Computed values

Compound	Space group	Case	Method	Average Mössbauer isomer shift (IS) referenced to iridium metal [mm/s]
Nb3Rh2Ir3	Immm, No. 71	Mössbauer signal from 193Ir nuclei	r2SCAN	1.04